When Nb₂O₅-TiO₂ glass (39.9 mol% Nb₂O₅, balance TiO₂) is calculated with r2SCAN+rVV10 (remark: a learned potential made the glass; this method failed its lab check; its conductivities tend to be low), the thermal conductivity at 300 K from Allen-Feldman theory is 0.899 W/(m·K) and the thermal diffusivity κ/(ρc) at 300 K is 0.395 mm²/s. We ran r2SCAN+rVV10 on Ge₃₈As₃₁Te₃₁ glass (remark: a learned potential made the glass; this method failed its lab check; its conductivities tend to be low) and found that its thermal conductivity at 300 K from Allen-Feldman theory is 0.171 W/(m·K) and its thermal diffusivity κ/(ρc) at 300 K is 0.123 mm²/s.